orthorhombic Ge$_2$SiSr$_2$ (Immm, no. 71) | DFT-r2SCAN | unit-cell volume (Z = 2) 283.7 Å³ | volume per atom 28.37 Å³
trigonal NbO$_4$Tl$_3$ (P$\bar{3}$, no. 147) | DFT-r2SCAN | cell volume V 392.5 Å³ | number of formula units Z 2
tetragonal Au$_5$Ni (P4/mmm, no. 123) | DFT-r2SCAN | unit cell volume 97.95 Å³ | number of formula units Z 1
tetragonal AgAlBeCdS$_4$ (I$\bar{4}$, no. 82) | r2SCAN+rVV10 | cell volume V 317.9 Å³ | number of formula units Z 2 | volume per atom 19.87 Å³
Hf3Ir2Cu (P4/mmm) | SevenNet-l3i5 (machine-learned potential) (remark: doubtful: it relaxed to a cell whose proportions differ from the given one's by over 8%) | conventional cell volume 104.3 Å³ | number of formula units Z 1 | volume per atom 17.38 Å³
tetragonal Ag$_6$Li$_5$Mg$_2$Nb$_5$Sn$_2$ (P4/mmm, no. 123) | DFT-r2SCAN | unit cell volume (20 atoms) 351.4 Å³
tetragonal Ni$_9$PtTi$_2$ (P4/mmm, no. 123) | DFT-r2SCAN | unit cell volume 138.4 Å³ | number of formula units Z 1
monoclinic Mg$_2$Sc$_2$Te$_5$ (C2/c, no. 15) | r2SCAN+rVV10 | volume of the conventional unit cell 1012 Å³ | number of atoms in the cell 36
tetragonal Ag$_2$MgSe$_4$Ti (I$\bar{4}$, no. 82) | r2SCAN+D3(BJ) | unit cell volume 409.2 Å³ | number of atoms in the cell 16
alpha-Bi$_2$Mg$_3$ | PBE0 | unit cell volume (5 atoms) 138.9 Å³
orthorhombic AlMg$_3$ (Fmmm, no. 69) | DFT-PBEsol | unit-cell volume 330.7 Å³ | number of atoms in the cell 16 | volume per atom 20.67 Å³
tetragonal AuFeSe$_2$ (I$\bar{4}$2d, no. 122) | DFT-r2SCAN | volume of the unit cell (16 atoms) 376.5 Å³
moncheite (PtTe$_2$) | SevenNet-l3i5 (machine-learned potential) | unit-cell volume 78.37 Å³ | number of atoms in the cell 3
orthorhombic CoFe$_2$Mn (Imma, no. 74) | MACE-MPA-0 (machine-learned potential) | unit cell volume (16 atoms) 186.1 Å³ | volume per atom 11.63 Å³
Ga3NO3 (R-3m) | DFT-PBE | cell volume (hexagonal axes, 42 atoms) 449.5 Å³
tetragonal ordered Sc$_{0.8}$In$_{0.2}$N (I4/m, no. 87) | DFT-r2SCAN | unit cell volume 234.3 Å³ | number of atoms in the cell 20
K2Zn13Se14 (P-4m2) | r2SCAN+rVV10 | volume of the unit cell (29 atoms) 668.2 Å³
chalcopyrite CdGeP$_2$ | PET-OMat-S (machine-learned potential) | cell volume (16 atoms) 369.8 Å³ | volume per atom 23.11 Å³
trigonal GaIn$_6$LuN$_8$ (P3m1, no. 156) | PET-OMAD-S (machine-learned potential) | unit cell volume (Z = 1) 241.5 Å³
tetragonal In$_2$Te$_4$Zn (P$\bar{4}$2m, no. 111) | DFT-PBEsol | cell volume 230.4 Å³ | number of atoms in the cell 7
orthorhombic AuK$_2$Sb (Cmcm, no. 63) | DFT-r2SCAN | unit cell volume (Z = 4) 542.6 Å³ | volume per atom 33.91 Å³
trigonal C$_4$Si$_2$TaW (P3m1, no. 156) | AM05 | volume of the unit cell 93.76 Å³ | number of formula units Z 1
orthorhombic Co$_2$GeSiV (Cmcm, no. 63) | DFT-PBEsol | conventional cell volume 251.9 Å³ | number of atoms in the cell 20 | volume per atom 12.60 Å³
La3HF2Cl6 (Cm) | rVV10 | unit cell volume 566.7 Å³ | number of formula units Z 2 | volume per atom 23.61 Å³